Calculations on ytterbium arsenide (space group Fm3̄m) with AM05 yield a magnetic moment of 0.00 μB/formula unit.
With r²SCAN+U+rVV10, we obtain for the cesium iron iodide Cs₃FeI₅ (space group Cmmm) a magnetic moment of 0.00 μB/formula unit.
With DFT-r2SCAN, we obtain for the zinc molybdenum fluoride ZnMoF₆ (space group R3̄) a magnetic moment of 2.0 μB/formula unit.
Calculations on Hf2Br3Cl3 (space group Amm2) with r²SCAN+rVV10 yield a magnetic moment of 0.00 μB/formula unit.